Compound; Space group; Case; Method; Result; experiment
KZnSb; P-6m2; +4.5% biaxial strain in the (0001) plane; DFT-PBEsol; softest optical mode frequency at q = 0 (negative if unstable) 80.06 cm-1; -
orthorhombic BiSbSe2S; Pnma; -; hybrid DFT (HSE06); calculated minimum direct band gap 1.50 eV; -
trigonal Sr2TeBr2; P-3m1; -; r²SCAN+rVV10; "ρ_calc 4.40 g/cm³; formation energy ΔEcp relative to the most competing phases 29 meV per atom; E_coh 4.11 eV atom⁻¹"; -
cubic Ba3Rh4Ge4; I-43m; -; DFT-PBEsol; "ρ_calc 7.81 g/cm³; total density of states (TDOS) at EF 0.54 per eV per atom"; -
orthorhombic TiAl2; Cmcm; -; LDA (VWN); D(E) averaged from about 0.2 eV below to about 0.2 eV above EF 0.728 states/eV per atom; -
tetragonal CaBiO2I; I4mm; -; G0W0 with the Bethe-Salpeter equation (from r²SCAN); "lowest G₀W₀-BSE excitation energy at Q = 0 3.78 eV; calculated Eb of the optical-gap exciton 0.21 eV"; -
orthorhombic RbLiTa2O6; Amm2; -2% equibiaxial strain in (001); HSE06@PBE; calculated band-gap energy 4.36 eV; -
tetragonal Cs2Rb2OCl2; I4/mmm; -; DFT (r2SCAN); "ρ_calc 3.40 g/cm³; formation energy ΔEcp relative to the most competing phases 17 meV per atom; E_coh 2.93 eV atom⁻¹"; -
rhombohedral InSiSe3; R-3; -; G0W0 with spin-orbit coupling; calculated band-gap energy 1.88 eV; -
tetragonal BaCuSeF; P4/nmm; -; hybrid DFT (HSE06); V/N 20.7 Å³/atom; -
hexagonal Zr2TiTe3; P63/mmc; -; DFT (r2SCAN); "ρ_calc 7.10 g/cm³; E_coh 4.76 eV atom⁻¹; total density of states (TDOS) at EF 0.20 per eV per atom"; -
tetragonal ThIr2Si2; P4/nmm; -; DFT (r2SCAN); V/N 17.3 Å³/atom; -
tetragonal Li2HgCl4; I-42m; -; HSEsol; V/N 24.5 Å³/atom; -
ScAgGe; -; (10-10) surface slab, ≈8-Å-thick layer with the outermost Ag substituted by Cd, indices in the ordered crystal's lattice basis; DFT (LDA); calculated band-gap energy 0.00 eV; -
orthorhombic NiSi4P3; Pmm2; -; DFT (r2SCAN); net spin moment 0.00 μB per atom; -
InAlSb2; P3m1; -; PW91; calculated direct band gap 0.411 eV; -
Mo; -; 15 GPa; DFT-PBEsol; calculated band-gap energy 0.00 eV; Mo (Im-3m) at ambient pressure: band gap 0 eV (a metal, no gap)
CaRhSi2; Cmcm; -; DFT-PBEsol; "logarithmic average phonon frequency ω_log 11.3 meV; London penetration depth λL in the clean limit 51 nm; ξ_clean 116 nm; relative spread of the superconducting gap Δk across the Fermi surface 61 %; λ × mean-squared phonon energy 272 meV²"; -
Pb2FeRuO6; R3; -; r²SCAN+rVV10; calculated minimum direct band gap 0.89 eV; -
monoclinic CaGaSiN3; Cc; -; DFT-PBE; formation energy from the elements -0.96 eV atom⁻¹; -
tetragonal K2FeGeTe4; I-42m; -; DFT (r2SCAN); "ρ_calc 4.54 g/cm³; E_coh 3.01 eV atom⁻¹"; -
CsCl-type RuSi; -; -; MS2; V/N 12.3 Å³/atom; -
hexagonal Cs2AgCrCl6; -; -; r²SCAN+U; calculated minimum direct band gap 1.93 eV; -
tetragonal Co2ZrSi2; I4/mmm; 10 GPa; DFT (LDA); V/N 12.4 Å³/atom; -